First-principles data

r²SCAN gives the 237Np Mössbauer spectrum of NpIn3F7 in Cm an isomer shift (IS) at the Np site relative to NpAl2 of -6 mm/s.
r²SCAN predicts that ErTaO4 in P2/c (at 300 K) has a cubic anharmonic force as a percentage of the harmonic force at classical thermal displacements of 14, a percentage share of four-phonon interactions in the scattering of heat-conducting phonons of 5 and a 100 × κC/(κP + κC) of 5.
r²SCAN predicts that Ir3TiZr2 in Immm has an elastic constant C11 of 296 GPa, an elastic constant C12 of 175 GPa, an elastic constant C13 of 125 GPa, an elastic constant C22 of 344 GPa, an elastic constant C23 of 167 GPa and an elastic constant C33 of 335 GPa.
r²SCAN predicts that W2IrPt in Pmm2 has a cell volume per atom of 15.0 Å^3/atom.
r²SCAN gives MoGdN3 in C2/c (at 600 kelvin) a median mean free path of heat carriers of 12 nm, a median vg of heat-carrying phonons of 2.5 km/s and a median heat-carrier lifetime of 4.6 ps.
r2SCAN with HSE06 band edges predicts that vanadium on the calcium site in Ca2Ge in Pnma (4c site (0.15, 0.25, 0.58)) has a ZPL (e⁻ capture at q = +1) of 0.58 eV, a Franck–Condon shift for electron capture at charge +1 of 0.22 eV, a mean phonon energy of the q → q − 1 electron-capture transition with q = +1 of 18 meV, a lower bound on the Huang–Rhys factor S for electron capture in charge state +1 of 12.0, a classical electron capture barrier ΔEb (initial charge +1) of 0.15 eV and an emission peak energy for radiative electron capture in charge state +1 of 0.36 eV.
r²SCAN gives Sn3Ge12C in P3m1 a D_calc of 5.419 g cm⁻³, an avg. NN distance rNN of 2.419 angstrom, a lattice parameter a of 4.052 angstrom, a c of 26.72 angstrom and an average nearest-neighbor distance at the 4-coordinate C site of 2.293 angstrom.
r²SCAN predicts that ScPtGaSi in C2/m has a CIELAB lightness L* of 78, a CIELAB a* of 1, a b* value of 2 and a C* of 2.
r²SCAN predicts that ZnIr2Rh3 in P4/mmm has a Rh–Ir nearest-neighbor distance of 2.67 angstrom, a Rh–Zn nearest-neighbor distance of 2.67 angstrom and a Rh–Rh nearest-neighbor distance of 2.71 angstrom.
r²SCAN predicts that Al2PtRhCo2Mn2 in P-4m2 has a Co–Al nearest-neighbor distance of 2.54 angstrom, a Mn–Co nearest-neighbor distance of 2.54 angstrom, a Rh–Al nearest-neighbor distance of 2.54 angstrom and a Mn–Pt nearest-neighbor distance of 2.57 angstrom.
r²SCAN predicts that antiperovskite BiSr3N (elements: metals) has a minimum site-exchange energy of two unlike atoms of 7.17 eV.
r2SCAN+rVV10 predicts that a ScBrCl(11-20) slab in P63mc has a surface energy per unit area of 0.57 J/m^2.
r²SCAN predicts that Ga2S3 in R-3c has a min. optical phonon freq. at Γ (imag. as negative) of 74.08 cm⁻¹, a κl,avg (300 K) of 2.845 W/m·K, a phonon thermal conductivity perpendicular to the c-axis at 300 K of 2.362 W/m·K, a lattice contribution to the c-axis thermal conductivity at 300 K of 3.812 W/m·K and a mean phonon thermal conductivity κph at 300 K, excluding phonon-isotope scattering of 2.854 W/m·K.
DFT-LDA predicts that Ta2W5Nb in I4/mmm has a theoretical band gap Eg of 0.00 eV.
r2SCAN+rVV10 with HSE06 band edges gives Nb(110) on HfO2(001) (tetragonal zirconia structure) an electron barrier height of 1.68 eV.
r2SCAN+U predicts that W2CrLiO8 in C2/c has a Cr 3d orbital occupancy per atom of 4.0, a chromium 3d band centre (filled states only, valence band top at zero) of -2.15 eV, a W 5d orbital occupancy per atom of 3.0, a tungsten 5d band centre (filled states only, valence band top at zero) of -4.82 eV, an O 2p orbital occupancy per atom of 4.9 and an oxygen 2p band centre (filled states only, valence band top at zero) of -3.23 eV.